First-principles data

formula & space group & method & remark & result \\
\hline
RhSrSb & P-6m2 & DFT-LDA & - & magnetic moment 0.00 μB per formula unit \\
ZrKSe2 & R-3m & HSE06 hybrid DFT & - & total spin moment per formula unit 0.00 μB \\
AgBaTeF & P4/nmm & r²SCAN+rVV10 & - & magnetic moment per formula unit 0.00 μB \\
InWBa3P4 & P2_1/m & r2SCAN meta-GGA & - & net moment 0.00 μB/formula unit \\
Cr2P5O16 & P2/c & r²SCAN+U & - & net moment 5.00 μB/formula unit \\
cubic CsPbBr3 & Pm-3m & r²SCAN+rVV10 & - & net magnetic moment 0.00 μB per formula unit \\
CuCe2S4 & P2_1/m & r2SCAN meta-GGA & - & net moment per formula unit 0.1 μB \\
Ag3Mo & Fm-3m & DFT (PBEsol) & not the ground state & net magnetic moment 0.60 μB per formula unit \\
Yb3BaSi5 & Cmcm & r²SCAN+rVV10 & - & total magnetic moment per formula unit 0.00 μB \\
Fe3TeI4 & P2_13 & r²SCAN+U+rVV10 & the magnetic order is undecided & total magnetic moment 0.00 μB per formula unit \\
Lu2Ag5O6 & P-31m & r2SCAN meta-GGA & - & total spin moment 0.76 μB/formula unit \\
NiCo2Pd3Si3 & Pm & DFT-LDA & doubtful: the run may have ended in a false, metastable or unconverged electronic or spin state & net magnetic moment per formula unit 0.13 μB \\
MgCaSrTeO6 & Pc & r2SCAN meta-GGA & - & net moment per formula unit 0.00 μB \\
B2 iron monosilicide & - & r2SCAN meta-GGA & - & magnetic moment per formula unit 0.00 μB \\
MnP2Se2 & P-3m1 & rev-vdW-DF2+SOC & another spin order may be lower & net magnetic moment per formula unit 2.06 μB \\
ZnBeSi2As4 & I-4 & r2SCAN meta-GGA & - & magnetic moment per formula unit 0.00 μB \\
BiMnO3 & C2/c & r²SCAN+rVV10 & - & net magnetic moment 4.0 μB per formula unit \\
ScGeB & I4_1md & r2SCAN meta-GGA & - & magnetic moment 0.00 μB/formula unit \\
SrAg2SiSe4 & I-42m & HSE06 hybrid DFT & - & net magnetic moment per formula unit 0.00 μB \\
CoRbF4 & P-1 & r²SCAN+U & - & magnetic moment 0.00 μB per formula unit \\
Sc4CoAg3 & P4/mmm & EV93 & - & total spin moment per formula unit 0.46 μB \\
Nb3TiAg8Sr3O13 & P4/nmm & r²SCAN+rVV10 & - & net moment per formula unit 0.00 μB \\
Rh4ThB4 & P4_2/nmc & DFT (PBEsol) & - & net magnetic moment 0.00 μB per formula unit \\
InCd3CuS5 & P1 & r2SCAN meta-GGA & - & magnetic moment 0.00 μB per formula unit \\
tavorite-type Fe(SO4)(OH) & C2/c & DFT (PBEsol) & - & total magnetic moment 0.00 μB per formula unit \\
Cu4SrBaB4O12 & I422 & HSE06 hybrid DFT & not the ground state & total spin moment 4.00 μB per formula unit \\
Hf23CuN12 & Pmm2 & r2SCAN meta-GGA & - & total magnetic moment per formula unit 0.00 μB \\
CrTiSi3C5 & P3m1 & MS2 & another spin order may be lower & net moment 2.00 μB per formula unit \\
ZnMg2Y2 & I4/mmm & r2SCAN meta-GGA & - & net magnetic moment per formula unit 0.00 μB \\
gadolinium pyrosilicate (Gd2Si2O7) & P2_1/c & r2SCAN meta-GGA & the magnetic order is undecided & net moment per formula unit 0.00 μB \\
G-phase Co16Ti6Si7 & - & r2SCAN meta-GGA & - & total spin moment per formula unit 0.00 μB \\
Al2Ga2Si11C11O6 & P3m1 & r²SCAN+rVV10 & - & net moment 0.00 μB per formula unit \\